Calculated properties

compound & symmetry & system & theory & remark & result \\
\hline
Pb$_2$HgNpO$_8$ & Cmmm, #65 & - & r²SCAN & - & electron mass (along c) 0.72 m_e; electron mass (along b) 2.5 m_e; electron mass (along a) 4.3 m_e \\
Sc$_2$SeS$_2$ & Pm, #6 & - & optB88-vdW & doubtful: it includes the strain energy of another functional's geometry & formation energy -2.0 eV per atom \\
wurtzite gallium nitride & P6$_3$mc, #186 & Ru at an interstitial site ($\mathrm{Ru_{i}}$), growth conditions most conducive to defect formation & r2SCAN with HSE06 band edges & - & formation energy with Fermi level at valence band top (charge +4) 4.34 eV; formation energy with Fermi level at valence band top (charge +3) 4.17 eV; formation energy with Fermi level at valence band top (charge +2) 4.32 eV; formation energy with Fermi level at valence band top (charge +1) 6.73 eV; formation energy with Fermi level at valence band top (charge 0) 9.32 eV; formation energy with Fermi level at valence band top (charge -1) 12.52 eV \\
Zn$_4$V$_2$O$_9$ & P2$_1$, #4 & n-type carriers & HSE06 & - & Seebeck coefficient at 300 K (doping 1e+18 per cm³) -655 μV/K; Seebeck coefficient at 300 K (doping 1e+19 per cm³) -456 μV/K; Seebeck coefficient at 300 K (doping 1e+20 per cm³) -258 μV/K; Seebeck coefficient at 300 K (doping 1e+21 per cm³) -62 μV/K \\